First-principles data

Ti₃VC₄ (titanium vanadium carbide) in Cmmm, #65 / r²SCAN / average vibrational frequency of the titanium atoms 307 cm-1 / average vibrational frequency of the vanadium atoms 239 cm-1 / average vibrational frequency of the carbon atoms 596 cm-1
Ba₃MgIr₂O₉ (barium magnesium iridium oxide) in P3̄m1, #164 / r²SCAN / average vibrational frequency of the barium atoms 112 cm-1 / average vibrational frequency of the magnesium atoms 281 cm-1 / average vibrational frequency of the iridium atoms 195 cm-1 / average vibrational frequency of the oxygen atoms 391 cm-1
NdPS in Pnma, #62 / r²SCAN / average vibrational frequency of the neodymium atoms 118 cm-1 / average vibrational frequency of the phosphorus atoms 266 cm-1 / average vibrational frequency of the sulfur atoms 242 cm-1
CsZn4As3 in P4/mmm / r²SCAN / average vibrational frequency of the cesium atoms 54 cm-1 / average vibrational frequency of the zinc atoms 121 cm-1 / average vibrational frequency of the arsenic atoms 143 cm-1